TiMo2TaSe8 in Pmm2, Bi_{Mo} (site 2 of 2), 1 in 8 by MS-PBEl (remark: doubtful: it includes the strain energy of another functional's geometry) => energy of substitution 2.71 eV
TlAcF4 in I41/amd by r2SCAN => Tl 6s electron count per atom (filled states) 1.8, Tl 6s-band center vs. VBM (occupied states) -1.61 eV, Tl 6p electron count per atom (filled states) 0.4, Tl 6p-band center vs. VBM (occupied states) -2.94 eV, Ac 6d electron count per atom (filled states) 0.8, Ac 6d-band center vs. VBM (occupied states) -3.36 eV
Cd5SeS4 in Cmc21 by r²SCAN+rVV10 => ΔE_f -0.77 eV/atom
Cr2NiIr9 in P4/mmm by r2SCAN => ΔE_f -0.15 eV/atom
Na5OsO6 in C2/m, at 300 K by r2SCAN => median mean free path of heat carriers 9.1 nm, median group velocity v_g of the heat carriers 2.6 km/s, median τ_ph (heat carriers) 3.8 ps
Co2FePd in P4/nmm by PBEsol => ΔE_f 0.02 eV/atom
Tl2CuPu3O12 in C2/m by r2SCAN => m*_h,a 0.95 m0, b-axis hole effective mass 2.7 m0
Cu3Mo2O8(OH)2 in P21/c by r²SCAN+U => Cu 3d electron count per atom (filled states) 9.1, Cu 3d-band center vs. VBM (occupied states) -3.10 eV, Mo 4d electron count per atom (filled states) 3.4, Mo 4d-band center vs. VBM (occupied states) -4.01 eV, O 2p electron count per atom (filled states) 4.9, O 2p-band center vs. VBM (occupied states) -2.73 eV
Au3Sn in Pmmn by optB88-vdW (remark: doubtful: it includes the strain energy of another functional's geometry) => ΔE_f 0.04 eV/atom
MnTi4(PO4)6 in R-3 by HSE06 => electronic contribution to the dielectric constant 3.30, refr. index 1.82, refractive index anisotropy (Δn) 0.021, sub-gap reflectivity R 0.084, clamped-ion polarisability 46.3 Å³ per formula unit
ordered CdTe0.75S0.25 in Pmm2, Cd-site vanadium, site 1b at 0 0.5 0.06, in the growth that favours it most by r²SCAN+rVV10 with HSE06 band edges => formation energy for E_F in the middle of the band gap 1.48 eV
Ta2AgO6 in P-1 by PBEsol => density 7.916 g cm⁻³, mean nearest-neighbor separation 1.904 Å, lattice parameter a 3.856 Å, unit-cell parameter b 5.287 Å, lattice constant c 6.670 Å, average of the 5 shortest interatomic distances from the Ta site 1.971 Å